Calculated properties

O₃TiV [No. 148], (101̄1) facet, O termination above V | r2SCAN+U | surface energy: 1.69 J/m²
Ga₂Ir₂Y [No. 139] | r2SCAN meta-GGA | reflectance (450 nm): 46 % | reflectance (550 nm): 52 % | reflectance (633 nm): 52 % | reflectance (650 nm): 52 %
Sc2SiAl [Pmma] | BEEF-vdW | calculated band gap: 0.00 eV
BaF₂ (110) (Fm3̄m) on top of ZnFe₂O₄ (110) (Fd3̄m) | r2SCAN+rVV10 with HSE06 band edges | valence offset (film less substrate): -2.78 eV | conduction offset (film less substrate): 3.17 eV